Calculated properties

Calculations on BeLi2Cl4 (I-42m) with r²SCAN yield a softest optical mode frequency at q = 0 (negative if unstable) of 76.11 1/cm, an average ε∞ of 2.441, a polarization-averaged long-wavelength refractive index of 1.562 and a birefringence n∥ − n⊥ relative to the optic axis of 0.007.

With GGA-PBEsol, we obtain for hexagonal AgSb₂Ti₆ (P-62m, no. 189) a softest optical mode frequency at q = 0 (negative if unstable) of 94.34 1/cm, a 300 K lattice-scattering resistivity in the basal plane of 239.2 μΩ cm, a c-axis resistivity due to electron-phonon scattering at 300 K of 31.24 μΩ cm, an electron-phonon coupling strength λ of 0.460 and a mean free path le of conduction electrons at 300 K of 2.593 nm.

Calculations on Pb2Sn2SSe3 (Pmm2) (-0.75% uniaxial strain along [010]) with GGA-PBEsol yield a softest optical mode frequency at q = 0 (negative if unstable) of -84.17 1/cm.

Calculations on tetragonal NiY₂Zn (P4/mmm, no. 123) with WC yield a softest optical mode frequency at q = 0 (negative if unstable) of 92.83 1/cm.

With GAM, we obtain for rhombohedral Cd₂MgS₄Zn (R3m, no. 160) a softest optical mode frequency at q = 0 (negative if unstable) of 38.57 1/cm.

Calculations on cubic Li₃Tl (Fm-3m, no. 225) (at 4.5 GPa) with GGA-PBEsol yield a softest optical mode frequency at q = 0 (negative if unstable) of 228.8 1/cm.

Calculations on rhombohedral Al₂Ga₄InN₇ (R3m, no. 160) with PET-MAD-S 1.6 (machine-learned potential) yield a softest optical mode frequency at q = 0 (negative if unstable) of 74.20 1/cm, a κl,avg (300 K) of 6.053 W/m-K, a κph(300 K) perpendicular to the c axis of 6.288 W/m-K, a lattice thermal conductivity parallel to c (300 K) of 5.582 W/m-K and a directionally averaged lattice thermal conductivity at 300 K without isotope scattering of 6.069 W/m-K.

With HSE, we obtain for infinite-layer CaCuO₂ (+1.5% uniaxial strain along [110]) a softest optical mode frequency at q = 0 (negative if unstable) of 163.3 1/cm.

Calculations on orthorhombic Cu₂NiSc₃ (Cmmm, no. 65) (-3% biaxial strain in the (001) plane) with r²SCAN yield a softest optical mode frequency at q = 0 (negative if unstable) of 59.53 1/cm.

With MACE-MPA-0 (machine-learned potential), we obtain for cubic HO₄Rb₃Se (P-43m, no. 215) a softest optical mode frequency at q = 0 (negative if unstable) of 46.19 1/cm.

Calculations on reidite (zirconium silicate) (+1.6% biaxial strain in the (001) plane) with PET-OMAD-S+D3(BJ) (machine-learned potential) yield a softest optical mode frequency at q = 0 (negative if unstable) of 196.2 1/cm.

Calculations on trigonal Br₂ClCs₃ (P-3m1, no. 164) with vdW-DF3-opt2 yield a softest optical mode frequency at q = 0 (negative if unstable) of 42.15 1/cm.

With HSE, we obtain for tetragonal Co₂GaMg₃ (P4/mmm, no. 123) (remark: doubtful: it relaxed to a cell whose proportions differ from the given one's by over 8%) a softest optical mode frequency at q = 0 (negative if unstable) of 97.55 1/cm.

Calculations on orthorhombic hafnia (Pca2₁, no. 29) with r²SCAN yield a softest optical mode frequency at q = 0 (negative if unstable) of 122.0 1/cm, an average ε∞ of 4.701 and a polarization-averaged long-wavelength refractive index of 2.168. Experiment gives HfO2 (phase not stated) an electronic permittivity of 4 (from refractive index squared) and a refractive index of 1.95 (infrared).

Calculations on monoclinic Ca₅NbO₆ (C2/m, no. 12) (+2.4% uniaxial strain along [100]) with PET-OMat-S (machine-learned potential) yield a softest optical mode frequency at q = 0 (negative if unstable) of 141.2 1/cm.

Calculations on orthorhombic CPZr₃ (Cmcm, no. 63) with GGA-PBEsol yield a softest optical mode frequency at q = 0 (negative if unstable) of 123.4 1/cm.